Calculated properties

r²SCAN run on LaMgSn (space group I4/mmm, No. 139) finished: E_above_hull = 0.0 meV atom⁻¹, cohesive energy = 3.67 eV atom⁻¹, electronic DOS g(EF) = 0.54 per eV per atom, γ_bare = 3.84 mJ/(mol K²), theoretical density = 5.38 g cm⁻³, ΔHf (incl. SOC) = -0.710 eV atom⁻¹
r2SCAN+rVV10 run on ordered Mg0.75Zn0.25Se (space group P-43m, No. 215) finished: V(300 K) = 25.30 Å^3/atom, theoretical density at a temperature of 300 K = 3.73 g cm⁻³, static-lattice bulk modulus = 54 GPa, bulk modulus (0 K) = 54 GPa, bulk modulus (300 K) = 53 GPa, constant-pressure heat capacity at 300 K = 46.4 J/(mol K)
PBEsol+DMFT run on Sc5Co4Ni (space group P4/mmm, No. 123) finished: electronic heat capacity coefficient = 28.26 mJ/(mol K²)
r²SCAN run on Ti3NiRh2GaAl2 (space group Amm2, No. 38) finished: E_above_hull = 43 meV atom⁻¹, cohesive energy = 5.16 eV atom⁻¹, electronic DOS g(EF) = 0.21 per eV per atom, γ_bare = 4.50 mJ/(mol K²), theoretical density = 6.74 g cm⁻³